Computed values

| Compound | Symmetry | Case | Method | Remark | N(E) within ~0.2 eV of E_F [states/eV per atom] |
|---|---|---|---|---|---|
| Al₃Ga₂Mg₃Pd | #189 | - | DFT (r2SCAN) | doubtful | 0.340 |
| (110)-oriented Co₄PdSc₅ surface | #123 | 4.3 Å thin film | vdW-DF2 | - | 0.980 |